DFT results

Formula; Symmetry; Method; Result
CuY2Se; Cmcm; r2SCAN; unit cell volume (Z = 4) 368.3 Å³
CsSbO2; C2/c; r2SCAN+rVV10; "unit cell volume 369.1 Å³; number of formula units Z 4"
TbSm2Tl3S6; C2/m; r2SCAN+rVV10; "unit cell volume 636.7 Å³; number of atoms in the cell 24"
Ta2SnCGe2; I-4m2; PBEsol; unit cell volume (12 atoms) 255.3 Å³
Al8In3TlP12; P1; r2SCAN; "unit cell volume 531.4 Å³; number of formula units Z 1"
AgNaCl2; P4/mmm; vdW-DF; "unit cell volume 96.17 Å³; number of atoms in the cell 4"
Mg3SbN; Pm-3m; r2SCAN+rVV10; "unit cell volume 81.40 Å³; number of atoms in the cell 5"
CoFe4Cr; F-43m; HSEsol; "unit cell volume (Z = 4) 306.0 Å³; volume per atom 12.75 Å³"
AlGaSc2O6; R3; r2SCAN; unit cell volume (hexagonal axes, 30 atoms) 305.8 Å³
ordered Si0.5Ge0.5; P-3m1; revPBE; "unit cell volume 179.5 Å³; number of atoms in the cell 8"
Bi2Sr2Se5; P-3m1; r2SCAN+rVV10; unit cell volume (Z = 1) 266.9 Å³
zinc-blende ZnS; -; HISS; unit cell volume (Z = 4) 156.6 Å³